Simulation summary

- LaPdAu2 [Cmcm]: r²SCAN La 5d PDOS at EF (states/eV/La atom) 0.51, La 4f PDOS at EF (states/eV/La atom) 0.072, Pd 4d PDOS at EF (states/eV/Pd atom) 0.14, Au 5d PDOS at EF (states/eV/Au atom) 0.050
- orthorhombic Ni4NaS2 [Cmmm]: r²SCAN Ni 3d PDOS at EF (states/eV/Ni atom) 0.57, S 3p PDOS at EF (states/eV/S atom) 0.30
- cubic Ir4Ca3Ge13 [Pm-3n]: r²SCAN Ca 3d PDOS at EF (states/eV/Ca atom) 0.20, Ir 5d PDOS at EF (states/eV/Ir atom) 0.23, Ge 4s PDOS at EF (states/eV/Ge atom) 0.049, Ge 4p PDOS at EF (states/eV/Ge atom) 0.34
- trigonal IrRuAlO6 [P-31c]: r²SCAN Al 3p PDOS at EF (states/eV/Al atom) 0.018, Ru 4d PDOS at EF (states/eV/Ru atom) 0.73, Ir 5d PDOS at EF (states/eV/Ir atom) 1.31, O 2p PDOS at EF (states/eV/O atom) 0.25
- orthorhombic AlAgMg2 [Amm2]: r²SCAN Ag 4d PDOS at EF (states/eV/Ag atom) 0.036, Al 3p PDOS at EF (states/eV/Al atom) 0.48
- Ti2IrN [R-3m]: r²SCAN Ti 3d PDOS at EF (states/eV/Ti atom) 0.86, Ir 5d PDOS at EF (states/eV/Ir atom) 0.68, N 2p PDOS at EF (states/eV/N atom) 0.076
- tetragonal Rh5Y2As2 [P4/mmm]: r²SCAN Y 4d PDOS at EF (states/eV/Y atom) 0.21, Rh 4d PDOS at EF (states/eV/Rh atom) 0.56, As 4s PDOS at EF (states/eV/As atom) 0.019, As 4p PDOS at EF (states/eV/As atom) 0.14
- tetragonal Sr2IO6 [P4/mnc]: r²SCAN Sr 4d PDOS at EF (states/eV/Sr atom) 0.008, I 5p PDOS at EF (states/eV/I atom) 0.00, O 2p PDOS at EF (states/eV/O atom) 0.17
- orthorhombic IrFeSc [Imma]: r²SCAN Sc 3d PDOS at EF (states/eV/Sc atom) 0.39, Fe 3d PDOS at EF (states/eV/Fe atom) 0.51, Ir 5d PDOS at EF (states/eV/Ir atom) 0.40
- tetragonal Pt4Ni4Co5 [I4/m]: r²SCAN Co 3d PDOS at EF (states/eV/Co atom) 0.81, Ni 3d PDOS at EF (states/eV/Ni atom) 1.17, Pt 5d PDOS at EF (states/eV/Pt atom) 0.41
- TaCoRu2 [P4/mmm]: r²SCAN Ta 5d PDOS at EF (states/eV/Ta atom) 0.36, Co 3d PDOS at EF (states/eV/Co atom) 0.97, Ru 4d PDOS at EF (states/eV/Ru atom) 0.95
- BaCu2GaAl2 [Cmcm]: r²SCAN Ba 5d PDOS at EF (states/eV/Ba atom) 0.36, Cu 3d PDOS at EF (states/eV/Cu atom) 0.061, Ga 4s PDOS at EF (states/eV/Ga atom) 0.014, Ga 4p PDOS at EF (states/eV/Ga atom) 0.10, Al 3p PDOS at EF (states/eV/Al atom) 0.27